Computed values

r2SCAN meta-GGA predicts that Zr4C2S [No. 166] has a real dielectric function ε_1(633 nm) of 0.01 and an absorptive part ε_2 of the complex permittivity for 633 nm light of 12.
r2SCAN meta-GGA predicts that Nb3IrPt2 [No. 123] has a lattice constant a of 2.821 Å, a c-axis length of 12.10 Å, a D_calc of 14.85 g/cc, a mean nearest-neighbour distance of 2.800 Å and a smallest interatomic separation of 2.779 Å.
r2SCAN meta-GGA gives Ga_Ge at the TiGe2(010)/Ge(001) interface (1.24×10¹⁴ per cm²) (remark: the contact is strongly strained; an idealized interface; this method failed its lab check) an energy for Ge-site substitution in the TiGe2 interior with respect to the main interfacial site of 0.16 eV.
r2SCAN meta-GGA predicts that Cr4SnGeC2 [No. 187] has an EFG V_zz (Sn) of -23.3 ×10²¹ V/m², an EFG asymmetry parameter η at the Sn site of 0.00, an EFG V_zz (Ge) of -18.7 ×10²¹ V/m², an EFG asymmetry parameter η at the Ge site of 0.00, a magnitude of e²qQ/h at the Ge site of 88.7 MHz and a highest Ge NQR frequency of 14.8 MHz.
r2SCAN meta-GGA predicts that Ba7Sr2Ag2 [No. 8] has a D_calc of 3.72 g/cc.
HSE06 with spin–orbit coupling predicts that Sr2WN3 [P-1] has a Seebeck coefficient S of the undoped material in its most conductive direction at 900 K of -980 uV/K, a S (undoped, second-best conducting axis, 900 K) of -716 uV/K and an intrinsic Seebeck coefficient along the least conductive principal axis at 900 K of -875 uV/K.
r2SCAN meta-GGA gives TiPd2Al3 [No. 123] a ħω_p of 4.42 eV, a root-mean-square Fermi velocity of 5.30 ×10⁵ m/s, a ρ_0 × λ of 14.1 ×10⁻¹⁶ Ω m², a smallest intraband plasma frequency of 4.22 eV, a largest principal plasma frequency of 4.52 eV and an electrical resistivity times electron mean free path (ρ·λ) for transport along the best axis of 13.2 ×10⁻¹⁶ Ω m².
PET-OMat-S (machine-learned potential) gives TaNi6Cd [No. 123] a lowest optical-branch frequency at the BZ center (negative for an imaginary mode) of 102.4 1/cm.
r2SCAN meta-GGA gives Ni14PdCu [No. 38] a Ni-3d N(E_F) per eV per Ni atom of 1.12, a Pd-4d N(E_F) per eV per Pd atom of 0.44 and a Cu-3d N(E_F) per eV per Cu atom of 0.35.
r2SCAN meta-GGA gives AgTiTeO6 [No. 15] a density of states effective mass for electrons of 3.1 m_0, a conduction band effective density of states N_c at 300 K of 1.3e+20 cm⁻³, an energy separation to the next conduction band of the same spin of 0.06 eV, an effective hole mass of 3.1 m_0, a hole DOS mass m_dh of 4.1 m_0 and an effective density of states at the valence band edge at 300 K of 2.1e+20 cm⁻³.
r2SCAN meta-GGA gives Sr6RhRu2O12 [No. 12] an electronic density of states at the Fermi level N(E_F) of 0.082 per eV per atom.
r2SCAN+rVV10 predicts that the (001) surface of platinum diselenide (PtSe2) [No. 61] (outermost layer Se, subsurface Pt, from the bulk band edges) has an E_vac − E_CBM of 4.19 eV.
r2SCAN meta-GGA predicts that an Ag-on-As substitution (Ag_As) in famatinite-type Cu3AsSe4 (1 in 4) has a lattice constant a of 5.557 Å, a c-axis length of 11.10 Å, a mean dopant–neighbour distance over the 4 closest atoms of 2.542 Å and a per-atom volume change ΔV/V_0 of -0.007 %.
r2SCAN meta-GGA gives the (10-10) surface of SrAlGe [No. 187] (outermost layer half a layer of Sr, subsurface Al) a work function of 2.85 eV.
HSE06 hybrid DFT gives an In–Na defect pair (In_Sn–Na_Sn) in romarchite (tin monoxide) an E_bind ((In_Sn–Na_Sn)^0 formed from In_Sn^- + Na_Sn^- + 2 h⁺, positive if bound) of 0.12 eV and an E_bind ((In_Sn–Na_Sn)^2- formed from In_Sn^- + Na_Sn^-, positive if bound) of -0.08 eV.
r2SCAN meta-GGA gives Y4UAs5 [I4/m] a heat of formation of -1.69 eV per atom.
DD-RSH-CAM gives a Zn self-interstitial (Zn_i) in 4H-zinc sulfide (remark: further charges may be stable) a ZPL (h⁺ capture at q = +1) of 2.86 eV, a reorganisation energy λ for hole capture by a centre of charge +1 of 0.79 eV, a PL peak position for radiative hole capture by the +1 charge state of 2.06 eV and a luminescence band width at 300 K for capture of a hole by the defect with charge +1 of 0.50 eV.
r2SCAN meta-GGA predicts that Mn2Pd6Cu [No. 136] has a magnetic moment per atom of 0.00 μB/atom.
r2SCAN meta-GGA gives CaNb4O11 [No. 182] (at 300 K) a median MFP of heat-carrying phonons of 4.6 nm, a median v_g of heat-carrying phonons of 3.3 km s⁻¹ and a median heat-carrier lifetime of 1.6 ps.
r2SCAN meta-GGA gives MoNiSi [No. 62] a D_calc of 8.06 g/cc, a cohesive energy per atom of 5.47 eV per atom and a total density of states (TDOS) at E_F of 0.545 per eV per atom.
r2SCAN meta-GGA predicts that Y6SnAs3S2 [No. 12] has an EFG V_zz (Sn) of 5.12 ×10²¹ V/m², an EFG asymmetry parameter η at the Sn site of 0.46, an EFG V_zz (S) of -0.78 ×10²¹ V/m², an EFG asymmetry parameter η at the S site of 0.74, a magnitude of e²qQ/h at the S site of 1.30 MHz and a highest S NQR frequency of 0.707 MHz.
r2SCAN meta-GGA predicts that LaRh2Ga2 [No. 129] has a number of 5d electrons per lanthanum atom in filled states of 1.9, a La 5d-band center vs. E_F (occupied states) of -2.76 eV, a number of 4f electrons per lanthanum atom in filled states of 0.2, a La 4f-band center vs. E_F (occupied states) of -1.87 eV, a number of 4d electrons per rhodium atom in filled states of 8.4 and a Rh 4d-band center vs. E_F (occupied states) of -2.49 eV.
r2SCAN with spin–orbit coupling predicts that holes in the valence band of arsenopyrite-type rhodium diphosphide (remark: The undoped crystal's own electrons and holes change the coefficient by 10 μV/K or more up to 10¹⁹ per cm³ at 600 K and up to 10¹⁹ at 900 K, and the second set's often at heavier doping and lower temperature too. Those values hang on the gap, and on giving electrons and holes the same relaxation time. r2SCAN usually makes a gap too narrow. HSE06 gives these bands a gap of 0.81 eV) has a Seebeck coefficient S at T = 900 K and doping concentration 1e+18 cm⁻³ of 256 uV/K, a Seebeck coefficient S at T = 900 K and doping concentration 1e+19 cm⁻³ of 299 uV/K, a Seebeck coefficient S at T = 900 K and doping concentration 1e+20 cm⁻³ of 288 uV/K and a Seebeck coefficient S at T = 900 K and doping concentration 1e+21 cm⁻³ of 119 uV/K.
r2SCAN meta-GGA predicts that the (131) surface of Ti4GeN2 [Cmcm] has a γ_surf of 1.90 J m⁻².
r2SCAN+rVV10 with HSE06 band edges gives antisite Zn on the Cd sublattice (Zn_Cd) in ordered Cd0.5Zn0.5Te [No. 156] (in the growth that favours it most) an E_form at the VBM (q = 0) of -0.06 eV.
DFT (PBEsol) gives HfMoN [No. 129] an elastic stiffness constant C33 of 503.4 GPa, an elastic stiffness constant C44 of 123.5 GPa, a Poisson's ratio from the Hill-averaged bulk and shear moduli of 0.260, a v_L (polycrystal) of 6.234 km s⁻¹, a polycrystalline transverse sound velocity of 3.551 km s⁻¹ and a Debye temperature from elastic wave velocities of 500.9 K.
r2SCAN meta-GGA predicts that TlNiUS3 [No. 63] has an average QTAIM atomic volume of Tl of 29.8 Å3, an average QTAIM atomic volume of Ni of 12.6 Å3, an average QTAIM atomic volume of U of 18.8 Å3 and an average QTAIM atomic volume of S of 26.2 Å3.
HSE06 hybrid DFT gives K2NaAlP2 [No. 72] a calculated band-gap energy of 2.45 eV.
r2SCAN meta-GGA predicts that NbRh6Pt2 [No. 12] has an EFG V_zz (Nb) of 1.38 ×10²¹ V/m², an EFG asymmetry parameter η at the Nb site of 0.23, a magnitude of e²qQ/h at the Nb site of 10.7 MHz and a highest Nb NQR frequency of 1.77 MHz.
r2SCAN+rVV10 predicts that AgPS3 [No. 136] has a bulk elastic modulus of 21 GPa.
r2SCAN meta-GGA gives Ca2MnRh2 [No. 71] an EFG V_zz (Ca) of -2.87 ×10²¹ V/m², an EFG asymmetry parameter η at the Ca site of 0.37, a magnitude of e²qQ/h at the Ca site of 2.83 MHz, a highest Ca NQR frequency of 0.599 MHz, an EFG V_zz (Mn) of 8.34 ×10²¹ V/m² and an EFG asymmetry parameter η at the Mn site of 0.50.
r2SCAN meta-GGA gives Y2Rh3CuSi4 [No. 115] a ρ × λ (worst axis) of 28.3 ×10⁻¹⁶ Ω m².